Simulation summary

| formula | space group | functional | result |
|---|---|---|---|
| CdCoMnSi | P4mm | PBEsol | cell volume (4 atoms) 51.71 Å³ |
| A15 GaMo3 | Pm-3n | r2SCAN | cell volume 120.6 Å³; number of formula units Z 2 |
| nickel monoaluminide | R-3m | EAM (force field) | cell volume (hexagonal axes, 6 atoms) 73.42 Å³ |
| NaB3O5 | P21/c | rev-vdW-DF2 | cell volume (Z = 12) 1203 Å³; volume per atom 11.14 Å³ |
| Al6CoFe3 | P4/mmm | r2SCAN | cell volume 248.4 Å³; number of formula units Z 2 |
| N21Sc8Ti10 | Cm | r2SCAN | cell volume (Z = 2) 853.3 Å³; volume per atom 10.94 Å³ |
| Pd3Si | Pnma | r2SCAN | cell volume (16 atoms) 232.2 Å³ |
| Ba4SrAg5 | P4/mmm | r2SCAN | cell volume 330.9 Å³; number of formula units Z 1 |
| Ag4Ge | P4/nbm | r²SCAN+SOC | cell volume 181.7 Å³; number of atoms in the cell 10 |
| C16H10BrFO | P-1 | r²SCAN+rVV10 | cell volume (Z = 2) 597.4 Å³; volume per atom 10.30 Å³ |
| KAgC2 | P4/mmm | vdW-DF2 | cell volume 100.3 Å³; number of atoms in the cell 4 |
| CaP2Se3SrTe3 | P1 | r²SCAN+D3(BJ) | cell volume 309.4 Å³; number of atoms in the cell 10 |
| Cu2InLa2 | P4/mbm | PBEsol | cell volume 232.3 Å³; number of atoms in the cell 10 |
| InIr | Pm-3m | PET-OMAD-S (machine-learned potential) | cell volume 33.16 Å³; number of atoms in the cell 2 |
| CuKTe | P6_3/mmc | r2SCAN | cell volume (6 atoms) 171.8 Å³ |
| Na3PtSb | P2_13 | r2SCAN | cell volume (20 atoms) 440.0 Å³ |
| NiAl2Cu3 | Pmmm | PBEsol | cell volume (6 atoms) 71.64 Å³ |
| MgS3Te2Zn4 | R3m | HSE06 | cell volume (hexagonal axes) 723.1 Å³; number of atoms in the cell 30 |
| rock salt zirconium(IV) carbide | - | PET-MAD-S 1.6 (machine-learned potential) | cell volume 105.4 Å³; number of atoms in the cell 8 |
| Al2GaZn9 | P-1 | PBEsol | cell volume (Z = 1) 178.5 Å³ |
| PtSnMoSe6 | P3m1 | rev-vdW-DF2 | cell volume (Z = 1) 204.0 Å³; volume per atom 22.67 Å³ |
| rhombohedral KNbO3 | R3m | HSE06 | cell volume (hexagonal axes) 194.2 Å³; number of atoms in the cell 15 |
| Ge3Si5Zr4 | Cm | PET-OMat-S (machine-learned potential) | cell volume 419.2 Å³; number of formula units Z 2; volume per atom 17.47 Å³ |
| nickel monosilicide | Pmmn | AM05 | cell volume (4 atoms) 44.74 Å³ |